Calculated properties

Crystal & Space group & Theory & Result \\
\hline
ordered AuI$_{0.5}$Br$_{0.5}$ & #109 & r2SCAN+D3(BJ)-ATM & cell volume V (16 atoms) 504.8 Å³ \\
monoclinic CuF2 & P21/c & r2SCAN+rVV10 & cell volume V 67.68 Å³; number of formula units Z 2 \\